Simulation summary

Calculations on C1 O8 Si3 (space group C2) with DFT-PBE yield a cell volume of 294.0 Å³ and a number of atoms in the cell of 24.
With DFT-r2SCAN, we obtain for Cu3Au-type TiZn$_3$ a volume of the conventional unit cell of 58.42 Å³, a number of formula units Z of 1 and a volume per atom of 14.61 Å³.